{"compound": "CuIn4AlS8", "space_group": "P-42m, No. 111", "method": "HISS+SOC", "theoretical direct gap E_g,dir [eV]": 2.393}
{"compound": "MoZn", "space_group": "I4/mmm, No. 139", "method": "DFT (r2SCAN)", "average imaginary part of the interband relative permittivity (800–2500 nm)": 37}
{"compound": "C5H9N2O8Tb", "space_group": "C2221", "method": "r²SCAN+rVV10", "average Bader charge of N [e]": -1.34, "average Bader charge of H [e]": 0.28, "average Bader charge of Tb [e]": 2.34, "average Bader charge of C [e]": 1.64, "average Bader charge of O [e]": -1.29}
{"compound": "LiEu2IrO6", "space_group": "P2_1/c, No. 14", "system": "(001) face, top layer Eu2O2, then 2 O", "method": "DFT (r2SCAN)", "workfunction [eV]": 3.54}
{"compound": "CaAgAs", "space_group": "P-62m, No. 189", "method": "r²SCAN with spin–orbit coupling", "remark": "The undoped crystal's own electrons and holes change the coefficient by 10 μV/K or more up to 10¹⁸ per cm³ at 300 K, up to 10¹⁹ at 600 K and up to 10¹⁹ at 900 K, and the second set's often at heavier doping and lower temperature too. Those values hang on the gap, and on giving electrons and holes the same relaxation time. r2SCAN usually makes a gap too narrow. HSE06 gives these bands a gap of 0.07 eV", "intrinsic Seebeck coefficient along the a axis at 300 K [μV/K]": 33, "intrinsic Seebeck coefficient along the a axis at 600 K [μV/K]": 13, "intrinsic Seebeck coefficient along the a axis at 900 K [μV/K]": -5, "Seebeck coefficient along c at zero doping and T = 300 K [μV/K]": 40, "Seebeck coefficient along c at zero doping and T = 600 K [μV/K]": 49, "Seebeck coefficient along c at zero doping and T = 900 K [μV/K]": 56}
{"compound": "Ba2Sr3Al5Sn", "space_group": "P-6m2, No. 187", "method": "DFT (r2SCAN)", "imaginary part of the dielectric constant due to interband transitions at 0.5 eV": 14, "imaginary part of the dielectric constant due to interband transitions at 0.75 eV": 24, "imaginary part of the dielectric constant due to interband transitions at 1 eV": 36, "imaginary part of the dielectric constant due to interband transitions at 1.25 eV": 31, "imaginary part of the dielectric constant due to interband transitions at 1.5 eV": 23, "imaginary part of the dielectric constant due to interband transitions at 2 eV": 20}
{"compound": "hexagonal C(0001) on orthorhombic Ca2Si(001)", "method": "r²SCAN+rVV10", "minimum atom–atom distance between film and substrate [angstrom]": 2.77, "interface dipole [eV]": 1.32}
{"compound": "K3NaU3S8", "space_group": "R-3m, No. 166", "method": "r²SCAN+rVV10 shifted to the HSE06 gap", "theoretical onset energy in excess of the band gap E_g [eV]": 0.13, "direct absorption onset at α = 10 μm⁻¹ [eV]": 2.54, "α at 589 nm (direct transitions only) [per μm]": 0.00, "maximum theoretical PV efficiency for a 0.5-micrometer-thick absorber (direct absorption only) [%]": 12.1}
{"compound": "Ti3Co4Cu", "space_group": "R-3m", "method": "revTPSS", "remark": "the magnetic order is undecided", "maximum on-site magnetic moment [μ_B]": 0.67, "magnetization [T]": 0.00, "magnitude of the spin polarization at the Fermi level [%]": 0.00, "ferromagnetic stabilization energy relative to the lowest competing magnetic order [meV per magnetic atom]": -4}
{"compound": "In5Al", "space_group": "Cmmm, No. 65", "system": "neutral missing In atom (site 2 of 3), In-rich case, periodic cell with 36 atoms", "method": "hybrid DFT (HSE06)", "remark": "doubtful: it includes the strain energy of another functional's geometry", "defect formation energy [eV]": 0.35}
{"compound": "Cu6NbVTe8", "space_group": "P-42m", "system": "Co on Nb's site, in the growth that favours it most", "method": "r²SCAN+rVV10 with HSE06 band edges", "remark": "further charges may be stable", "formation energy at the VBM for charge state -1 [eV]": 1.58, "formation energy at the VBM for charge state -2 [eV]": 2.84, "formation energy at the VBM for charge state -3 [eV]": 4.63}
{"compound": "V6ZnGa2", "space_group": "P-1, No. 2", "method": "DFT (r2SCAN)", "remark": "metallic, and in good metals electrons carry most of the heat", "ratio of bulk modulus to shear modulus": 1.75, "longitudinal elastic wave velocity (v_l) [km/s]": 5.59, "S-wave velocity V_S [km/s]": 3.18, "average sound velocity [km/s]": 3.53, "Θ_D [K]": 438, "minimum phonon thermal conductivity [W m-1 K-1]": 1.1}